Formula	Symmetry	Functional	Result
YCu4P3	P4/mmm	r2SCAN meta-GGA	ρλ figure of merit along the worst transport axis 33.4 ×10⁻¹⁶ Ω m²
Bi1 Sb3 Se2 Y6	C2/m, #12	r2SCAN+rVV10	ρλ figure of merit along the worst transport axis 27.1 ×10⁻¹⁶ Ω m²
Au3 Nb1	P4/mmm, #123	r2SCAN meta-GGA	ρλ figure of merit along the worst transport axis 17.0 ×10⁻¹⁶ Ω m²
Th2Pt4BeSi3	P-4m2	r2SCAN meta-GGA	ρλ figure of merit along the worst transport axis 32.3 ×10⁻¹⁶ Ω m²
Hg3 Ho1	P63/mmc, #194	r2SCAN meta-GGA	ρλ figure of merit along the worst transport axis 14.9 ×10⁻¹⁶ Ω m²
Ni1 Pt1 Rh2 Sc4	R-3m, #166	r2SCAN meta-GGA	ρλ figure of merit along the worst transport axis 16.3 ×10⁻¹⁶ Ω m²
Al5 Co4 Rh1	P4/mmm, #123	r2SCAN meta-GGA	ρλ figure of merit along the worst transport axis 51.3 ×10⁻¹⁶ Ω m²
Co1 Ni1 Sn4 Y2	Pm, #6	r2SCAN meta-GGA	ρλ figure of merit along the worst transport axis 87.9 ×10⁻¹⁶ Ω m²
Ba2 Mg1 Pt4 Sb3	P-4m2, #115	r2SCAN meta-GGA	ρλ figure of merit along the worst transport axis 33.8 ×10⁻¹⁶ Ω m²
Al2 Ru3 Zr1	P4/mmm, #123	r2SCAN meta-GGA	ρλ figure of merit along the worst transport axis 9.47 ×10⁻¹⁶ Ω m²
Fe1 Ir1 O6 Sr2	P21/c, #14	r2SCAN+U	ρλ figure of merit along the worst transport axis 30.2 ×10⁻¹⁶ Ω m²; current spin polarization -100 %
Ba3 P2 Pd9 Sb1	P-3m1, #164	r2SCAN meta-GGA	ρλ figure of merit along the worst transport axis 52.4 ×10⁻¹⁶ Ω m²
Cu1 Y1 Zn4	Pmma, #51	r2SCAN meta-GGA	ρλ figure of merit along the worst transport axis 22.6 ×10⁻¹⁶ Ω m²
Ga1 Ir1 Ni1 V1	I-4m2, #119	r2SCAN meta-GGA	ρλ figure of merit along the worst transport axis 35.7 ×10⁻¹⁶ Ω m²; current spin polarization 72 %
Pt3 Si1 Th1	I4mm, #107	r2SCAN meta-GGA	ρλ figure of merit along the worst transport axis 23.7 ×10⁻¹⁶ Ω m²
Al2 Ga1 Ge2 Ir1 Sc3	Amm2, #38	r2SCAN meta-GGA	ρλ figure of merit along the worst transport axis 36.6 ×10⁻¹⁶ Ω m²
In1 Mg1 Pd1 Sn1	P3m1, #156	r2SCAN meta-GGA	ρλ figure of merit along the worst transport axis 18.0 ×10⁻¹⁶ Ω m²
Zr8Sn2Sb	C2/m	r2SCAN meta-GGA	ρλ figure of merit along the worst transport axis 28.8 ×10⁻¹⁶ Ω m²
In3 Se8 Ti1 Y3	R-3m, #166	r2SCAN+rVV10	ρλ figure of merit along the worst transport axis 439 ×10⁻¹⁶ Ω m²
Ba3 C4 Rh1	C2/m, #12	r2SCAN meta-GGA	ρλ figure of merit along the worst transport axis 45.9 ×10⁻¹⁶ Ω m²
Au8 Bi3 La1	R3m, #160	r2SCAN meta-GGA	ρλ figure of merit along the worst transport axis 44.1 ×10⁻¹⁶ Ω m²
Au2 Cu3 Ge1	Cmmm, #65	r2SCAN meta-GGA	ρλ figure of merit along the worst transport axis 16.7 ×10⁻¹⁶ Ω m²
Ag2 Ca3 Sn1	P4/mmm, #123	r2SCAN meta-GGA	ρλ figure of merit along the worst transport axis 30.9 ×10⁻¹⁶ Ω m²
Ga2 Mg1 Sr5	I4/mcm, #140	r2SCAN meta-GGA	ρλ figure of merit along the worst transport axis 42.9 ×10⁻¹⁶ Ω m²; current spin polarization 9 %